Fm-3m Al(110) on P212121 Ag2GeO3(010), fit 3 by r2SCAN+rVV10 => shortest distance across the interface 1.75 Å, interface dipole -0.812 eV